Calculated properties

DFT-PBEsol gives triclinic InLi$_2$RbBr$_4$Cl$_2$ in P$\bar{1}$ (remark: doubtful) a harmonic mean of the directional hole effective masses of 1.714 m0.
r2SCAN + spin-orbit coupling gives holes in the valence band of monoclinic Mg$_3$PtO$_8$B$_2$ in C2/m a Seebeck coefficient (1e+18 cm⁻³ doping, 600 K) of 757 μV K⁻¹, a Seebeck coefficient (1e+19 cm⁻³ doping, 600 K) of 559 μV K⁻¹, a Seebeck coefficient (1e+20 cm⁻³ doping, 600 K) of 362 μV K⁻¹ and a Seebeck coefficient (1e+21 cm⁻³ doping, 600 K) of 172 μV K⁻¹.
DFT-r2SCAN predicts that Hf2Sn in Cmmm has a ⟨ε$_2$^inter⟩ (800–2500 nm) of 40.
G0W0+BSE gives C2H2N2O in Pnma (at 1 GPa) a binding energy of the lowest zero-momentum exciton of 3.179 eV, an energy of the first bright exciton of 6.257 eV and a n(589 nm) with excitonic effects of 1.605.
r2SCAN and r2SCAN+rVV10 predicts that orthorhombic barium dysprosium copper telluride (BaDyCuTe$_3$) in Cmcm has a maximum polar-mode LO frequency ω$_{LO}$ of 173 1/cm.
DFT-r2SCAN gives Ca2PdGa in P21/m a density of states at the Fermi energy of 0.50 per eV per atom.
BEEF-vdW gives N replacing O (next to 2 Sc, 1 V and 1 Zn) in orthorhombic scandium zinc vanadium oxide (ScZnVO$_4$) in Imma (1 in 16) a spin polarization near the Fermi level of 97.41 %, a total magnetization of the cell of 7 Bohr magnetons and a largest local magnetic moment (spin contribution) of 1.805 Bohr magnetons.
DFT-PBEsol gives monoclinic cesium scandium selenide (CsScSe$_2$) in C2/c an E$_{form}$ of -1.5 eV per atom.
DFT-r2SCAN predicts that cubic tungsten cobalt boride (W$_2$Co$_{21}$B$_6$) in Fm$\bar{3}$m has an electron occupation of the 5d subshell per tungsten atom of 5.0, a DOS-weighted average of E − E$_F$ over occupied W 5d states of -3.54 eV, an electron occupation of the 3d subshell per cobalt atom of 7.8, a DOS-weighted average of E − E$_F$ over occupied Co 3d states of -2.65 eV, an electron occupation of the 2p subshell per boron atom of 2.9 and a DOS-weighted average of E − E$_F$ over occupied B 2p states of -4.76 eV.
r2SCAN+rVV10 gives orthorhombic palladium diselenide a mean force-constant self-term for Pd of 162 N/m and a mean force-constant self-term for Se of 154 N/m.
r2SCAN+rVV10 predicts that RbTlTcCl6 in P-31c has a magnetic moment per atom of 0.0 μ_B/atom.
r2SCAN+rVV10 and r2SCAN predicts that orthorhombic In$_3$PS$_3$ in Pmn2$_1$ has a band center of the strongest IR absorption of 298 1/cm, an integrated molar absorption coefficient of the strongest IR band of 414 km/mol, an infrared intensity sum of 2295 km/mol and a maximum polar-mode LO frequency ω$_{LO}$ of 381 1/cm.
DFT-r2SCAN gives rhombohedral lanthanum silver selenide (LaAg$_8$Se$_6$) in R$\bar{3}$ a N_4d(E$_F$) of Ag in states/(eV·Ag atom) of 0.18, a N_5d(E$_F$) of La in states/(eV·La atom) of 0.11, a N_4f(E$_F$) of La in states/(eV·La atom) of 0.18 and a N_4p(E$_F$) of Se in states/(eV·Se atom) of 0.84.
r2SCAN+U+rVV10 gives a neutral Mn vacancy in Rb3Mn2Cl7 in I4/mmm (Mn-rich) a formation enthalpy of 5.2 eV.
DFT-r2SCAN predicts that trigonal barium calcium gold phosphide (BaCaAu$_2$P$_2$) in P$\bar{3}$m1 has a min. optical phonon freq. at Γ (imag. as negative) of 56.38 1/cm.
r2SCAN with HSE06 band edges predicts that interstitial Ta in alpha-Si3N4 in P31c (in the growth that favours it most) (remark: further charges may be stable) has a defect formation energy at mid-gap of 6.47 eV.